DFT results

DFT-PBEsol gives ZnRu₂V in P4/mmm (-1.5% strain along the [110] axis, no transverse cell relaxation) an electronic density of states near the Fermi level (within about 0.2 eV) of 0.665 states/eV per atom, a mean Fermi velocity ⟨vF⟩ of 3.587 10⁵ m/s, an E(ε) − E(0) of 3.933 meV atom⁻¹ and a stress along the uniaxial loading direction (positive for tension) of -6.598 GPa.
DFT-r2SCAN predicts that Sn₃Ti₅P in P6₃/mcm has an absorption cross section per unit volume of a small sphere in water from 400 to 700 nm of 15 μm²/μm³ and an absorption cross section per unit volume of a small sphere in water from 700 to 1350 nm of 4.9 μm²/μm³.
DFT-r2SCAN predicts that SnPdSrSi₂ in I4mm has a number of electrons in occupied 3p states per Si atom of 2.9 and a centroid of the occupied Si 3p PDOS (EF = 0) of -3.34 eV.
DFT-r2SCAN gives Pd₂MnAs in Fm3̄m a real part of the dielectric function at 633 nm of 3.1 and an imaginary part of the dielectric constant at a wavelength of 633 nm of 17.
r²SCAN+U predicts that CrIn₃F₆ in R3̄ has a ratio of bulk modulus to shear modulus of 2.84, a speed of sound (longitudinal) of 2.68 km/s, a speed of sound (transverse waves) of 1.31 km/s, a mean acoustic wave velocity of 1.47 km/s, a Debye temperature θD of 172 K and a minimal lattice thermal conductivity (k_min) of 0.46 W/m·K.
r²SCAN+U predicts that Cr₂CeBa₃O₉ in C2 has a number of electrons in occupied 3d states per Cr atom of 4.0, an occupied Cr 3d band center relative to the valence band maximum of -2.97 eV, a number of electrons in occupied 2p states per O atom of 5.0 and an occupied O 2p band center relative to the valence band maximum of -2.37 eV.
r²SCAN shifted to the HSE06 gap predicts that Mg3CdO4 in Cmmm has a n(0) of 1.83, an ion-clamped dielectric constant of 3.34, an index of refraction at 589 nm of 1.86, an optical anisotropy Δn in the long-wavelength limit of 0.023, a Δn at 589 nm of 0.027 and an Abbe coefficient of 40.
DFT-r2SCAN gives MnCrVSi in F4̄3m an average Bader volume of V of 9.8 Å^3, an average Bader volume of Cr of 10.9 Å^3, an average Bader volume of Mn of 11.9 Å^3 and an average Bader volume of Si of 14.4 Å^3.
DFT-r2SCAN gives AlNa₃B₄O₉ in P2₁/m a mean atoms-in-molecules (AIM) charge on Na of 0.89 e, a mean atoms-in-molecules (AIM) charge on Al of 2.57 e, a mean atoms-in-molecules (AIM) charge on B of 2.42 e and a mean atoms-in-molecules (AIM) charge on O of -1.66 e.
r²SCAN + spin-orbit coupling gives V₂CaRb₂O₇ in P2₁/c a valence-band spin splitting of 0.00 meV, a valence-band spin-splitting strength αv of 0.00 eV Å, an energy separation of the spin-split conduction bands of 0.00 meV and a spin-splitting strength α in the conduction band of 0.00 eV Å.
DFT-PBEsol gives InCo in P6/mmm a maximum local magnetic moment of 0.99 μ_B, a magnetization of 0.00 T, an abs(P(EF)) of 0.00 % and an E(lowest non-FM order) − E(FM) of -7 meV per magnetic atom.
r²SCAN shifted to the HSE06 gap gives RuLa₂Ba₄SbO₁₂ in C2/m a principal index of refraction at λ = 589 nm with vibration direction 7° from c of 2.13, a b-axis refractive index at 589 nm of 2.13 and a n (λ = 589 nm, E nearly ⊥ bc) of 2.16.
r²SCAN+rVV10 predicts that HfLa₄As₅ in I4 has a zz component of the La electric-field-gradient tensor in its principal axis system of 4.21 ×10²¹ V/m², a ηQ(La) of 0.26, an absolute value of eQV_zz/h at the lanthanum nucleus of 21.0 MHz, a highest La NQR frequency of 4.46 MHz, a zz component of the Hf electric-field-gradient tensor in its principal axis system of 20.1 ×10²¹ V/m² and a ηQ(Hf) of 0.00.
DFT-r2SCAN gives LaSi₃N₅ in P2₁2₁2₁ a first-neighbor distance r(Si–N) of 1.68 Å and a first-neighbor distance r(La–N) of 2.43 Å.
r²SCAN with HSE06 band edges predicts that a vacant Ba site (VBa) in BaZnCO₃F₂ in P6₃/m (growth conditions giving the lowest defect formation energy) has an energy of formation for net charge +1 with the electron chemical potential at the VBM of 4.91 eV, an energy of formation for net charge -1 with the electron chemical potential at the VBM of 5.57 eV and an energy of formation for net charge -2 with the electron chemical potential at the VBM of 7.27 eV.
PET-OMAD-S (machine-learned potential) predicts that RhNb₃ in Fm3̄m (remark: without LO-TO splitting) has a highest phonon wavenumber at q = 0 (without LO–TO splitting) of 217 cm-1.
DFT-HSE06 predicts that Cs4AuH3 in Pmmm has a calculated Eg^dir of 2.39 eV, a bandgap calculated with spin–orbit coupling (SOC) of 2.31 eV and a calculated lowest direct bandgap including spin-orbit interaction of 2.31 eV.
DFT-HSE06 predicts that SnPb₃S₄(101̄0) surface in R3̄m (d_slab = 3.6 Å) has a calculated lowest direct band-gap energy E_dir of 1.405 eV.
DFT-r2SCAN gives ordered ZrIn₀.₈Ga₀.₂ in P4/mmm a zz component of the Ga electric-field-gradient tensor in its principal axis system of -9.68 ×10²¹ V/m², a ηQ(Ga) of 0.00, an absolute value of eQV_zz/h at the gallium nucleus of 40.0 MHz and a highest Ga NQR frequency of 20.0 MHz.
r²SCAN+rVV10 gives Cs₃GeSe₃ in C2/c a shear modulus of elasticity of 10.5 GPa, an elastic modulus of 25.6 GPa, a negative ratio of transverse to axial strain of 0.22, a D_calc of 4.56 g/cc, a bulk modulus −V(∂P/∂V) of 14.8 GPa and an elastic anisotropy index Aᵁ of 0.46.
r²SCAN + spin-orbit coupling predicts that holes in TlVO3 in Pbcm has a S at carrier concentration 1e+18 cm⁻³ and T = 600 K of 779 μV K⁻¹, a S at carrier concentration 1e+19 cm⁻³ and T = 600 K of 581 μV K⁻¹, a S at carrier concentration 1e+20 cm⁻³ and T = 600 K of 383 μV K⁻¹ and a S at carrier concentration 1e+21 cm⁻³ and T = 600 K of 187 μV K⁻¹.
r²SCAN with HSE06 band edges gives interstitial H in Na3ScF6 in P21/c a transition level (+1/-1) above Ev of 6.39 eV and a transition level (+1/-1) below Ec of 2.94 eV.
r²SCAN with HSE06 band edges gives Cl incorporated on the O sublattice (ClO) in ZnGeO₃ ilmenite a donor level (+1/0) above Ev of 4.40 eV and a donor level (+1/0) below Ec of 0.02 eV.
DFT-r2SCAN gives La2Ir2In in Immm a R(450 nm) of 48 %, a R(550 nm) of 44 %, a R(633 nm) of 47 % and a R(650 nm) of 48 %.